DFT results

[DFT (r2SCAN)] NdTiGe (P4/nmm): plasma frequency ωp = 2.92 eV, Fermi velocity vF (rms) = 3.10 ×10⁵ m/s, ρλ = 20.2 ×10⁻¹⁶ Ω m², smallest intraband plasma frequency = 2.36 eV, maximum plasma frequency = 3.16 eV, product of bulk resistivity and mean free path (ρ0λ) along the optimal axis = 18.8 ×10⁻¹⁶ Ω m²
[DFT (r2SCAN)] ScHf5 (Cm): plasma frequency ωp = 3.39 eV, Fermi velocity vF (rms) = 3.90 ×10⁵ m/s, ρλ = 17.5 ×10⁻¹⁶ Ω m², smallest intraband plasma frequency = 3.09 eV, maximum plasma frequency = 3.77 eV, product of bulk resistivity and mean free path (ρ0λ) along the optimal axis = 14.6 ×10⁻¹⁶ Ω m²
[DFT (r2SCAN)] La3Pd2Au (R-3c): plasma frequency ωp = 2.61 eV, Fermi velocity vF (rms) = 2.88 ×10⁵ m/s, ρλ = 22.1 ×10⁻¹⁶ Ω m², smallest intraband plasma frequency = 2.28 eV, maximum plasma frequency = 3.17 eV, product of bulk resistivity and mean free path (ρ0λ) along the optimal axis = 14.7 ×10⁻¹⁶ Ω m²
[DFT (r2SCAN)] CaZrP (P4/nmm): plasma frequency ωp = 3.03 eV, Fermi velocity vF (rms) = 5.61 ×10⁵ m/s, ρλ = 30.4 ×10⁻¹⁶ Ω m², smallest intraband plasma frequency = 0.76 eV, maximum plasma frequency = 3.67 eV, product of bulk resistivity and mean free path (ρ0λ) along the optimal axis = 20.8 ×10⁻¹⁶ Ω m²
[DFT (r2SCAN)] LaAg4Al2 (I4/mmm): plasma frequency ωp = 4.59 eV, Fermi velocity vF (rms) = 6.21 ×10⁵ m/s, ρλ = 15.6 ×10⁻¹⁶ Ω m², smallest intraband plasma frequency = 4.51 eV, maximum plasma frequency = 4.74 eV, product of bulk resistivity and mean free path (ρ0λ) along the optimal axis = 14.4 ×10⁻¹⁶ Ω m²
[DFT (r2SCAN)] CrRh3Pt12 (P4/mmm): plasma frequency ωp = 5.47 eV, Fermi velocity vF (rms) = 3.57 ×10⁵ m/s, ρλ = 6.76 ×10⁻¹⁶ Ω m², smallest intraband plasma frequency = 4.64 eV, maximum plasma frequency = 5.84 eV, product of bulk resistivity and mean free path (ρ0λ) along the optimal axis = 6.03 ×10⁻¹⁶ Ω m²
[DFT (r2SCAN)] Ba3SrIr2O9 (P-3m1): plasma frequency ωp = 1.83 eV, Fermi velocity vF (rms) = 3.43 ×10⁵ m/s, ρλ = 50.5 ×10⁻¹⁶ Ω m², smallest intraband plasma frequency = 0.82 eV, maximum plasma frequency = 2.17 eV, product of bulk resistivity and mean free path (ρ0λ) along the optimal axis = 36.2 ×10⁻¹⁶ Ω m²
[DFT (r2SCAN)] Tl2Ra3O5Cl2 (I4/mmm): plasma frequency ωp = 1.27 eV, Fermi velocity vF (rms) = 4.12 ×10⁵ m/s, ρλ = 150 ×10⁻¹⁶ Ω m², smallest intraband plasma frequency = 0.20 eV, maximum plasma frequency = 1.54 eV, product of bulk resistivity and mean free path (ρ0λ) along the optimal axis = 100 ×10⁻¹⁶ Ω m²
[r2SCAN+rVV10] Ca2PtAl (R3m): plasma frequency ωp = 4.30 eV, Fermi velocity vF (rms) = 5.54 ×10⁵ m/s, ρλ = 16.2 ×10⁻¹⁶ Ω m², smallest intraband plasma frequency = 4.05 eV, maximum plasma frequency = 4.42 eV, product of bulk resistivity and mean free path (ρ0λ) along the optimal axis = 15.3 ×10⁻¹⁶ Ω m²
[DFT (r2SCAN)] ScGaAl (Pnma): plasma frequency ωp = 3.46 eV, Fermi velocity vF (rms) = 3.62 ×10⁵ m/s, ρλ = 15.9 ×10⁻¹⁶ Ω m², smallest intraband plasma frequency = 3.12 eV, maximum plasma frequency = 3.62 eV, product of bulk resistivity and mean free path (ρ0λ) along the optimal axis = 12.8 ×10⁻¹⁶ Ω m²
[DFT (r2SCAN)] SrAg4Sn2 (P42/mnm): plasma frequency ωp = 4.23 eV, Fermi velocity vF (rms) = 5.70 ×10⁵ m/s, ρλ = 16.9 ×10⁻¹⁶ Ω m², smallest intraband plasma frequency = 3.83 eV, maximum plasma frequency = 4.93 eV, product of bulk resistivity and mean free path (ρ0λ) along the optimal axis = 13.2 ×10⁻¹⁶ Ω m²
[DFT (r2SCAN)] Mg2Pd3Cu (P4/mmm): plasma frequency ωp = 5.27 eV, Fermi velocity vF (rms) = 7.32 ×10⁵ m/s, ρλ = 14.4 ×10⁻¹⁶ Ω m², smallest intraband plasma frequency = 4.61 eV, maximum plasma frequency = 5.57 eV, product of bulk resistivity and mean free path (ρ0λ) along the optimal axis = 12.4 ×10⁻¹⁶ Ω m²
[DFT (r2SCAN)] LaSc2S3 (P-3m1): plasma frequency ωp = 5.08 eV, Fermi velocity vF (rms) = 6.03 ×10⁵ m/s, ρλ = 13.0 ×10⁻¹⁶ Ω m², smallest intraband plasma frequency = 4.84 eV, maximum plasma frequency = 5.51 eV, product of bulk resistivity and mean free path (ρ0λ) along the optimal axis = 11.7 ×10⁻¹⁶ Ω m²
[DFT (r2SCAN)] Ca3Cd2Ga (P-3m1): plasma frequency ωp = 5.32 eV, Fermi velocity vF (rms) = 7.50 ×10⁵ m/s, ρλ = 14.0 ×10⁻¹⁶ Ω m², smallest intraband plasma frequency = 5.31 eV, maximum plasma frequency = 5.33 eV, product of bulk resistivity and mean free path (ρ0λ) along the optimal axis = 13.8 ×10⁻¹⁶ Ω m²
[DFT (r2SCAN)] Ba4Cd3Tl (I4/mmm): plasma frequency ωp = 3.41 eV, Fermi velocity vF (rms) = 5.00 ×10⁵ m/s, ρλ = 22.4 ×10⁻¹⁶ Ω m², smallest intraband plasma frequency = 3.40 eV, maximum plasma frequency = 3.42 eV, product of bulk resistivity and mean free path (ρ0λ) along the optimal axis = 22.1 ×10⁻¹⁶ Ω m²
[DFT (r2SCAN)] CaLa2YRh (P4/mmm): plasma frequency ωp = 2.95 eV, Fermi velocity vF (rms) = 2.98 ×10⁵ m/s, ρλ = 18.8 ×10⁻¹⁶ Ω m², smallest intraband plasma frequency = 2.90 eV, maximum plasma frequency = 2.97 eV, product of bulk resistivity and mean free path (ρ0λ) along the optimal axis = 18.5 ×10⁻¹⁶ Ω m²
[DFT (r2SCAN)] Ba2PdZn3Ga4 (P-4m2): plasma frequency ωp = 4.44 eV, Fermi velocity vF (rms) = 6.28 ×10⁵ m/s, ρλ = 16.7 ×10⁻¹⁶ Ω m², smallest intraband plasma frequency = 3.05 eV, maximum plasma frequency = 4.99 eV, product of bulk resistivity and mean free path (ρ0λ) along the optimal axis = 13.2 ×10⁻¹⁶ Ω m²
[DFT (r2SCAN)] CoIr5Ga4 (P4/mmm): plasma frequency ωp = 3.97 eV, Fermi velocity vF (rms) = 5.40 ×10⁵ m/s, ρλ = 20.8 ×10⁻¹⁶ Ω m², smallest intraband plasma frequency = 3.35 eV, maximum plasma frequency = 4.25 eV, product of bulk resistivity and mean free path (ρ0λ) along the optimal axis = 17.6 ×10⁻¹⁶ Ω m²
[DFT (r2SCAN)] ZrIrIn2 (Cmcm): plasma frequency ωp = 3.49 eV, Fermi velocity vF (rms) = 6.55 ×10⁵ m/s, ρλ = 27.9 ×10⁻¹⁶ Ω m², smallest intraband plasma frequency = 1.99 eV, maximum plasma frequency = 4.48 eV, product of bulk resistivity and mean free path (ρ0λ) along the optimal axis = 17.9 ×10⁻¹⁶ Ω m²
[DFT (r2SCAN)] CoNi8Cu2 (C2/m): plasma frequency ωp = 5.61 eV, Fermi velocity vF (rms) = 3.83 ×10⁵ m/s, ρλ = 9.23 ×10⁻¹⁶ Ω m², smallest intraband plasma frequency = 5.53 eV, maximum plasma frequency = 5.77 eV, product of bulk resistivity and mean free path (ρ0λ) along the optimal axis = 8.85 ×10⁻¹⁶ Ω m²
[DFT (r2SCAN)] TiPd7Cu4 (P-3m1): plasma frequency ωp = 3.52 eV, Fermi velocity vF (rms) = 3.79 ×10⁵ m/s, ρλ = 16.4 ×10⁻¹⁶ Ω m², smallest intraband plasma frequency = 3.07 eV, maximum plasma frequency = 3.73 eV, product of bulk resistivity and mean free path (ρ0λ) along the optimal axis = 14.8 ×10⁻¹⁶ Ω m²
[DFT (r2SCAN)] Sc2CoNiAl4 (Amm2): plasma frequency ωp = 3.87 eV, Fermi velocity vF (rms) = 3.84 ×10⁵ m/s, ρλ = 13.8 ×10⁻¹⁶ Ω m², smallest intraband plasma frequency = 3.19 eV, maximum plasma frequency = 4.51 eV, product of bulk resistivity and mean free path (ρ0λ) along the optimal axis = 10.9 ×10⁻¹⁶ Ω m²
[DFT (r2SCAN)] YAcCu2Ge2 (P-3m1): plasma frequency ωp = 2.46 eV, Fermi velocity vF (rms) = 4.38 ×10⁵ m/s, ρλ = 39.7 ×10⁻¹⁶ Ω m², smallest intraband plasma frequency = 1.68 eV, maximum plasma frequency = 2.77 eV, product of bulk resistivity and mean free path (ρ0λ) along the optimal axis = 33.6 ×10⁻¹⁶ Ω m²
[DFT (r2SCAN)] YRhCu2 (I4/mmm): plasma frequency ωp = 4.10 eV, Fermi velocity vF (rms) = 6.40 ×10⁵ m/s, ρλ = 19.7 ×10⁻¹⁶ Ω m², smallest intraband plasma frequency = 4.03 eV, maximum plasma frequency = 4.23 eV, product of bulk resistivity and mean free path (ρ0λ) along the optimal axis = 18.1 ×10⁻¹⁶ Ω m²
[DFT (r2SCAN)] LaPd2GaSi (P4/nmm): plasma frequency ωp = 4.72 eV, Fermi velocity vF (rms) = 5.03 ×10⁵ m/s, ρλ = 11.8 ×10⁻¹⁶ Ω m², smallest intraband plasma frequency = 3.66 eV, maximum plasma frequency = 5.16 eV, product of bulk resistivity and mean free path (ρ0λ) along the optimal axis = 9.81 ×10⁻¹⁶ Ω m²
[DFT (r2SCAN)] CaMgAg (C2/m): plasma frequency ωp = 5.03 eV, Fermi velocity vF (rms) = 6.92 ×10⁵ m/s, ρλ = 14.6 ×10⁻¹⁶ Ω m², smallest intraband plasma frequency = 4.19 eV, maximum plasma frequency = 5.65 eV, product of bulk resistivity and mean free path (ρ0λ) along the optimal axis = 12.3 ×10⁻¹⁶ Ω m²
[DFT (r2SCAN)] LaRhAu (P21/c): plasma frequency ωp = 2.43 eV, Fermi velocity vF (rms) = 3.47 ×10⁵ m/s, ρλ = 31.1 ×10⁻¹⁶ Ω m², smallest intraband plasma frequency = 2.00 eV, maximum plasma frequency = 2.76 eV, product of bulk resistivity and mean free path (ρ0λ) along the optimal axis = 24.7 ×10⁻¹⁶ Ω m²
[DFT (r2SCAN)] TiNiIrPt (Pmmm): plasma frequency ωp = 3.85 eV, Fermi velocity vF (rms) = 4.79 ×10⁵ m/s, ρλ = 17.1 ×10⁻¹⁶ Ω m², smallest intraband plasma frequency = 3.22 eV, maximum plasma frequency = 4.44 eV, product of bulk resistivity and mean free path (ρ0λ) along the optimal axis = 13.4 ×10⁻¹⁶ Ω m²
[DFT (r2SCAN)] LaZn2Al2 (I4/mmm): plasma frequency ωp = 4.75 eV, Fermi velocity vF (rms) = 7.57 ×10⁵ m/s, ρλ = 17.6 ×10⁻¹⁶ Ω m², smallest intraband plasma frequency = 3.78 eV, maximum plasma frequency = 5.17 eV, product of bulk resistivity and mean free path (ρ0λ) along the optimal axis = 15.8 ×10⁻¹⁶ Ω m²
[DFT (r2SCAN)] MnCoNiGe (F-43m): plasma frequency ωp = 5.66 eV, Fermi velocity vF (rms) = 7.70 ×10⁵ m/s, ρλ = 14.0 ×10⁻¹⁶ Ω m², current spin polarization = 99 %
[DFT (r2SCAN)] Ba3Ca2Mg2Au4 (P-3m1): plasma frequency ωp = 2.97 eV, Fermi velocity vF (rms) = 4.53 ×10⁵ m/s, ρλ = 28.0 ×10⁻¹⁶ Ω m², smallest intraband plasma frequency = 2.46 eV, maximum plasma frequency = 3.20 eV, product of bulk resistivity and mean free path (ρ0λ) along the optimal axis = 25.2 ×10⁻¹⁶ Ω m²
[DFT (r2SCAN)] FeRhIrAl (F-43m): plasma frequency ωp = 4.60 eV, Fermi velocity vF (rms) = 4.51 ×10⁵ m/s, ρλ = 16.0 ×10⁻¹⁶ Ω m², current spin polarization = 84 %